With RPBE, we obtain for the cubic perovskite BaMoO3(100) surface a DFT-RPBE adsorption energy Ead of molecularly adsorbed N2 of -0.65 eV.